Positive charge carriers (holes) in Ba3SiS5 (Pnma, no. 62) was studied in HSE06 + spin-orbit coupling, where its thermoelectric power at 300 K and a carrier density of 1e+18 cm⁻³ equals 679 μV/K, its thermoelectric power at 300 K and a carrier density of 1e+19 cm⁻³ equals 482 μV/K, its thermoelectric power at 300 K and a carrier density of 1e+20 cm⁻³ equals 293 μV/K and its thermoelectric power at 300 K and a carrier density of 1e+21 cm⁻³ equals 122 μV/K.

Electrons in the conduction band of VTlO3 (Pbcm, no. 57) was studied in HSE06 + spin-orbit coupling, where its thermoelectric power at 300 K and a carrier density of 1e+18 cm⁻³ equals -706 μV/K, its thermoelectric power at 300 K and a carrier density of 1e+19 cm⁻³ equals -508 μV/K, its thermoelectric power at 300 K and a carrier density of 1e+20 cm⁻³ equals -313 μV/K and its thermoelectric power at 300 K and a carrier density of 1e+21 cm⁻³ equals -143 μV/K.

Holes in Ag3TaSe2S2 (Cmm2) was studied in HSE06 + spin-orbit coupling, where its thermoelectric power at 300 K and a carrier density of 1e+18 cm⁻³ equals 482 μV/K, its thermoelectric power at 300 K and a carrier density of 1e+19 cm⁻³ equals 291 μV/K, its thermoelectric power at 300 K and a carrier density of 1e+20 cm⁻³ equals 154 μV/K and its thermoelectric power at 300 K and a carrier density of 1e+21 cm⁻³ equals 69 μV/K.

Within r²SCAN + spin-orbit coupling, electrons in marcasite-type RuTe2 (Pnnm) (remark: The undoped crystal's own electrons and holes change the coefficient by 10 μV/K or more up to 10¹⁹ per cm³ at 600 K and up to 10¹⁹ at 900 K, and the second set's often at heavier doping and lower temperature too. Those values, of which some even have their sign reversed, hang on the gap, and on giving electrons and holes the same relaxation time. r2SCAN usually makes a gap too narrow. HSE06 gives these bands a gap of 0.97 eV) is found to have a thermoelectric power at 300 K and a carrier density of 1e+18 cm⁻³ of -508 μV/K, a thermoelectric power at 300 K and a carrier density of 1e+19 cm⁻³ of -317 μV/K, a thermoelectric power at 300 K and a carrier density of 1e+20 cm⁻³ of -163 μV/K and a thermoelectric power at 300 K and a carrier density of 1e+21 cm⁻³ of -67 μV/K.

Within r²SCAN + spin-orbit coupling, electrons in C10H12N2O4Zn (P2/c) (remark: The electrons are so heavy that they may hop rather than move in bands, which the calculation assumes) is found to have a thermoelectric power at 300 K and a carrier density of 1e+18 cm⁻³ of -704 μV/K, a thermoelectric power at 300 K and a carrier density of 1e+19 cm⁻³ of -506 μV/K, a thermoelectric power at 300 K and a carrier density of 1e+20 cm⁻³ of -308 μV/K and a thermoelectric power at 300 K and a carrier density of 1e+21 cm⁻³ of -117 μV/K.

Within r²SCAN + spin-orbit coupling, holes in Ca2NH (Fd-3m) (remark: The holes are so heavy that they may hop rather than move in bands, which the calculation assumes) is found to have a thermoelectric power at 300 K and a carrier density of 1e+18 cm⁻³ of 765 μV/K, a thermoelectric power at 300 K and a carrier density of 1e+19 cm⁻³ of 567 μV/K, a thermoelectric power at 300 K and a carrier density of 1e+20 cm⁻³ of 369 μV/K and a thermoelectric power at 300 K and a carrier density of 1e+21 cm⁻³ of 174 μV/K.

Within r²SCAN + spin-orbit coupling, holes in BiIrS (P213) (remark: The undoped crystal's own electrons and holes change the coefficient by 10 μV/K or more up to 10¹⁹ per cm³ at 900 K, and the second set's often at heavier doping and lower temperature too. Those values hang on the gap, and on giving electrons and holes the same relaxation time. r2SCAN usually makes a gap too narrow. HSE06 gives these bands a gap of 1.20 eV) is found to have a thermoelectric power at 300 K and a carrier density of 1e+18 cm⁻³ of 536 μV/K, a thermoelectric power at 300 K and a carrier density of 1e+19 cm⁻³ of 340 μV/K, a thermoelectric power at 300 K and a carrier density of 1e+20 cm⁻³ of 160 μV/K and a thermoelectric power at 300 K and a carrier density of 1e+21 cm⁻³ of 47 μV/K.

Within r²SCAN + spin-orbit coupling, electrons in Sc2Mo3O12 (Pbcn) is found to have a thermoelectric power at 300 K and a carrier density of 1e+18 cm⁻³ of -612 μV/K, a thermoelectric power at 300 K and a carrier density of 1e+19 cm⁻³ of -414 μV/K, a thermoelectric power at 300 K and a carrier density of 1e+20 cm⁻³ of -218 μV/K and a thermoelectric power at 300 K and a carrier density of 1e+21 cm⁻³ of -58 μV/K.

Within r²SCAN + spin-orbit coupling, positive charge carriers (holes) in SrTe2F10 (C2/c, no. 15) is found to have a thermoelectric power at 300 K and a carrier density of 1e+18 cm⁻³ of 716 μV/K, a thermoelectric power at 300 K and a carrier density of 1e+19 cm⁻³ of 518 μV/K, a thermoelectric power at 300 K and a carrier density of 1e+20 cm⁻³ of 323 μV/K and a thermoelectric power at 300 K and a carrier density of 1e+21 cm⁻³ of 150 μV/K.

Electrons in YOF (P21/c) was studied in r²SCAN + spin-orbit coupling, where its thermoelectric power at 300 K and a carrier density of 1e+18 cm⁻³ equals -416 μV/K, its thermoelectric power at 300 K and a carrier density of 1e+19 cm⁻³ equals -224 μV/K, its thermoelectric power at 300 K and a carrier density of 1e+20 cm⁻³ equals -76 μV/K and its thermoelectric power at 300 K and a carrier density of 1e+21 cm⁻³ equals -39 μV/K.

Within r²SCAN + spin-orbit coupling, holes in ZnAu2F8 (P21/c) (remark: The holes are so heavy that they may hop rather than move in bands, which the calculation assumes) is found to have a thermoelectric power at 300 K and a carrier density of 1e+18 cm⁻³ of 803 μV/K, a thermoelectric power at 300 K and a carrier density of 1e+19 cm⁻³ of 604 μV/K, a thermoelectric power at 300 K and a carrier density of 1e+20 cm⁻³ of 406 μV/K and a thermoelectric power at 300 K and a carrier density of 1e+21 cm⁻³ of 208 μV/K.

Positive charge carriers (holes) in SnZnY (P63/mmc, no. 194) was studied in HSE06 + spin-orbit coupling, where its thermoelectric power at 300 K and a carrier density of 1e+18 cm⁻³ equals -12 μV/K, its thermoelectric power at 300 K and a carrier density of 1e+19 cm⁻³ equals -12 μV/K and its thermoelectric power at 300 K and a carrier density of 1e+20 cm⁻³ equals -11 μV/K.

Within r²SCAN + spin-orbit coupling, positive charge carriers (holes) in BeZn2MgO4 (I-42m, no. 121) is found to have a thermoelectric power at 300 K and a carrier density of 1e+18 cm⁻³ of 655 μV/K, a thermoelectric power at 300 K and a carrier density of 1e+19 cm⁻³ of 457 μV/K, a thermoelectric power at 300 K and a carrier density of 1e+20 cm⁻³ of 264 μV/K and a thermoelectric power at 300 K and a carrier density of 1e+21 cm⁻³ of 108 μV/K.

Holes in Rb2S2 (P-62m) was studied in r²SCAN + spin-orbit coupling, where its thermoelectric power at 300 K and a carrier density of 1e+18 cm⁻³ equals 736 μV/K, its thermoelectric power at 300 K and a carrier density of 1e+19 cm⁻³ equals 538 μV/K, its thermoelectric power at 300 K and a carrier density of 1e+20 cm⁻³ equals 344 μV/K and its thermoelectric power at 300 K and a carrier density of 1e+21 cm⁻³ equals 171 μV/K.

Within r²SCAN + spin-orbit coupling, positive charge carriers (holes) in HgCuAgSiS4 (I-4, no. 82) (remark: The undoped crystal's own electrons and holes change the coefficient by 10 μV/K or more up to 10¹⁸ per cm³ at 600 K and up to 10¹⁹ at 900 K, and the second set's often at heavier doping and lower temperature too. Those values, of which some even have their sign reversed, hang on the gap, and on giving electrons and holes the same relaxation time. r2SCAN usually makes a gap too narrow. HSE06 gives these bands a gap of 1.45 eV) is found to have a thermoelectric power at 300 K and a carrier density of 1e+18 cm⁻³ of 637 μV/K, a thermoelectric power at 300 K and a carrier density of 1e+19 cm⁻³ of 442 μV/K, a thermoelectric power at 300 K and a carrier density of 1e+20 cm⁻³ of 267 μV/K and a thermoelectric power at 300 K and a carrier density of 1e+21 cm⁻³ of 128 μV/K.

Positive charge carriers (holes) in ScAuSrSe3 (P21/m, no. 11) was studied in HSE06 + spin-orbit coupling, where its thermoelectric power at 300 K and a carrier density of 1e+18 cm⁻³ equals 439 μV/K, its thermoelectric power at 300 K and a carrier density of 1e+19 cm⁻³ equals 249 μV/K, its thermoelectric power at 300 K and a carrier density of 1e+20 cm⁻³ equals 101 μV/K and its thermoelectric power at 300 K and a carrier density of 1e+21 cm⁻³ equals 11 μV/K.

Positive charge carriers (holes) in Sb2O3 (Pccn, no. 56) was studied in HSE06 + spin-orbit coupling, where its thermoelectric power at 300 K and a carrier density of 1e+18 cm⁻³ equals 498 μV/K, its thermoelectric power at 300 K and a carrier density of 1e+19 cm⁻³ equals 302 μV/K, its thermoelectric power at 300 K and a carrier density of 1e+20 cm⁻³ equals 130 μV/K and its thermoelectric power at 300 K and a carrier density of 1e+21 cm⁻³ equals 52 μV/K.

Electrons in the conduction band of ZnCdSe2 (I-42d, no. 122) was studied in HSE06 + spin-orbit coupling, where its thermoelectric power at 300 K and a carrier density of 1e+18 cm⁻³ equals -231 μV/K, its thermoelectric power at 300 K and a carrier density of 1e+19 cm⁻³ equals -80 μV/K and its thermoelectric power at 300 K and a carrier density of 1e+20 cm⁻³ equals -22 μV/K.

Within r²SCAN + spin-orbit coupling, electrons in the conduction band of V2O5 (C2/m, no. 12) is found to have a thermoelectric power at 300 K and a carrier density of 1e+18 cm⁻³ of -648 μV/K, a thermoelectric power at 300 K and a carrier density of 1e+19 cm⁻³ of -451 μV/K, a thermoelectric power at 300 K and a carrier density of 1e+20 cm⁻³ of -258 μV/K and a thermoelectric power at 300 K and a carrier density of 1e+21 cm⁻³ of -99 μV/K.

Within HSE06 + spin-orbit coupling, electrons in the conduction band of In2Te5(I) is found to have a thermoelectric power at 300 K and a carrier density of 1e+18 cm⁻³ of -415 μV/K, a thermoelectric power at 300 K and a carrier density of 1e+19 cm⁻³ of -227 μV/K and a thermoelectric power at 300 K and a carrier density of 1e+20 cm⁻³ of -90 μV/K.

Within HSE06 + spin-orbit coupling, electrons in the conduction band of V2Tl4O7 (P-3m1, no. 164) is found to have a thermoelectric power at 300 K and a carrier density of 1e+18 cm⁻³ of -547 μV/K, a thermoelectric power at 300 K and a carrier density of 1e+19 cm⁻³ of -348 μV/K, a thermoelectric power at 300 K and a carrier density of 1e+20 cm⁻³ of -154 μV/K and a thermoelectric power at 300 K and a carrier density of 1e+21 cm⁻³ of -44 μV/K.

Electrons in the conduction band of paralaurionite (PbOHCl) was studied in HSE06 + spin-orbit coupling, where its thermoelectric power at 300 K and a carrier density of 1e+18 cm⁻³ equals -473 μV/K, its thermoelectric power at 300 K and a carrier density of 1e+19 cm⁻³ equals -278 μV/K, its thermoelectric power at 300 K and a carrier density of 1e+20 cm⁻³ equals -108 μV/K and its thermoelectric power at 300 K and a carrier density of 1e+21 cm⁻³ equals -18 μV/K.

Within r²SCAN+U + spin-orbit coupling, holes in Sr2CoTaO6 (Fm-3m) is found to have a thermoelectric power at 300 K and a carrier density of 1e+18 cm⁻³ of 819 μV/K, a thermoelectric power at 300 K and a carrier density of 1e+19 cm⁻³ of 621 μV/K, a thermoelectric power at 300 K and a carrier density of 1e+20 cm⁻³ of 424 μV/K and a thermoelectric power at 300 K and a carrier density of 1e+21 cm⁻³ of 235 μV/K.

Electrons in the conduction band of PbCaO3 (Pnma, no. 62) was studied in r²SCAN + spin-orbit coupling, where its thermoelectric power at 300 K and a carrier density of 1e+18 cm⁻³ equals -398 μV/K, its thermoelectric power at 300 K and a carrier density of 1e+19 cm⁻³ equals -208 μV/K and its thermoelectric power at 300 K and a carrier density of 1e+20 cm⁻³ equals -68 μV/K.

Electrons in the conduction band of Y2Se3 (Fddd, no. 70) was studied in r²SCAN + spin-orbit coupling, where its thermoelectric power at 300 K and a carrier density of 1e+18 cm⁻³ equals -493 μV/K, its thermoelectric power at 300 K and a carrier density of 1e+19 cm⁻³ equals -299 μV/K, its thermoelectric power at 300 K and a carrier density of 1e+20 cm⁻³ equals -130 μV/K and its thermoelectric power at 300 K and a carrier density of 1e+21 cm⁻³ equals -29 μV/K.

Within r²SCAN + spin-orbit coupling, positive charge carriers (holes) in ThCu2K2S4 (C2/m, no. 12) (remark: The undoped crystal's own electrons and holes change the coefficient by 10 μV/K or more up to 10¹⁸ per cm³ at 900 K, and the second set's often at heavier doping and lower temperature too. Those values hang on the gap, and on giving electrons and holes the same relaxation time. r2SCAN usually makes a gap too narrow. HSE06 gives these bands a gap of 1.95 eV) is found to have a thermoelectric power at 300 K and a carrier density of 1e+18 cm⁻³ of 622 μV/K, a thermoelectric power at 300 K and a carrier density of 1e+19 cm⁻³ of 424 μV/K, a thermoelectric power at 300 K and a carrier density of 1e+20 cm⁻³ of 228 μV/K and a thermoelectric power at 300 K and a carrier density of 1e+21 cm⁻³ of 53 μV/K.

Positive charge carriers (holes) in L21 AlNbRu2 was studied in r²SCAN + spin-orbit coupling (remark: The undoped crystal's own electrons and holes change the coefficient by 10 μV/K or more up to 10²⁰ per cm³ at 300 K, up to 10²⁰ at 600 K and up to 10²⁰ at 900 K, and the second set's often at heavier doping and lower temperature too. Those values hang on the overlap, and on giving electrons and holes the same relaxation time. HSE06 gives these bands a gap of 0.19 eV), where its thermoelectric power at 300 K and a carrier density of 1e+18 cm⁻³ equals 0 μV/K, its thermoelectric power at 300 K and a carrier density of 1e+19 cm⁻³ equals 2 μV/K, its thermoelectric power at 300 K and a carrier density of 1e+20 cm⁻³ equals 21 μV/K and its thermoelectric power at 300 K and a carrier density of 1e+21 cm⁻³ equals 37 μV/K.

Within HSE06 + spin-orbit coupling, electrons in the conduction band of TlAuLi2 (F-43m, no. 216) is found to have a thermoelectric power at 300 K and a carrier density of 1e+18 cm⁻³ of 0 μV/K, a thermoelectric power at 300 K and a carrier density of 1e+19 cm⁻³ of 0 μV/K, a thermoelectric power at 300 K and a carrier density of 1e+20 cm⁻³ of 0 μV/K and a thermoelectric power at 300 K and a carrier density of 1e+21 cm⁻³ of 0 μV/K.

Within r²SCAN + spin-orbit coupling, positive charge carriers (holes) in In2SeS2 (I41md, no. 109) is found to have a thermoelectric power at 300 K and a carrier density of 1e+18 cm⁻³ of 633 μV/K, a thermoelectric power at 300 K and a carrier density of 1e+19 cm⁻³ of 437 μV/K, a thermoelectric power at 300 K and a carrier density of 1e+20 cm⁻³ of 263 μV/K and a thermoelectric power at 300 K and a carrier density of 1e+21 cm⁻³ of 130 μV/K.

Positive charge carriers (holes) in AlAsS3 (C2/m, no. 12) was studied in r²SCAN + spin-orbit coupling (remark: The undoped crystal's own electrons and holes change the coefficient by 10 μV/K or more up to 10¹⁸ per cm³ at 900 K, and the second set's often at heavier doping and lower temperature too. Those values hang on the gap, and on giving electrons and holes the same relaxation time. r2SCAN usually makes a gap too narrow. HSE06 gives these bands a gap of 1.98 eV), where its thermoelectric power at 300 K and a carrier density of 1e+18 cm⁻³ equals 659 μV/K, its thermoelectric power at 300 K and a carrier density of 1e+19 cm⁻³ equals 460 μV/K, its thermoelectric power at 300 K and a carrier density of 1e+20 cm⁻³ equals 262 μV/K and its thermoelectric power at 300 K and a carrier density of 1e+21 cm⁻³ equals 71 μV/K.

Electrons in the conduction band of ZnHgTe2 (Pmn21, no. 31) was studied in r²SCAN + spin-orbit coupling (remark: The undoped crystal's own electrons and holes change the coefficient by 10 μV/K or more up to 10¹⁸ per cm³ at 900 K, and the second set's often at heavier doping and lower temperature too. Those values hang on the gap, and on giving electrons and holes the same relaxation time. r2SCAN usually makes a gap too narrow. HSE06 gives these bands a gap of 0.72 eV), where its thermoelectric power at 300 K and a carrier density of 1e+18 cm⁻³ equals -133 μV/K and its thermoelectric power at 300 K and a carrier density of 1e+19 cm⁻³ equals -44 μV/K.

Positive charge carriers (holes) in Ca2N2F (C2/c, no. 15) was studied in r²SCAN + spin-orbit coupling (remark: The undoped crystal's own electrons and holes change the coefficient by 10 μV/K or more up to 10²¹ per cm³ at 300 K, up to 10²¹ at 600 K and up to 10²¹ at 900 K, and the second set's often at heavier doping and lower temperature too. Those values, of which some even have their sign reversed, hang on the overlap, and on giving electrons and holes the same relaxation time. r2SCAN can close a real gap. HSE06 gives these bands no gap), where its thermoelectric power at 300 K and a carrier density of 1e+18 cm⁻³ equals -1 μV/K, its thermoelectric power at 300 K and a carrier density of 1e+19 cm⁻³ equals -1 μV/K, its thermoelectric power at 300 K and a carrier density of 1e+20 cm⁻³ equals -1 μV/K and its thermoelectric power at 300 K and a carrier density of 1e+21 cm⁻³ equals -3 μV/K.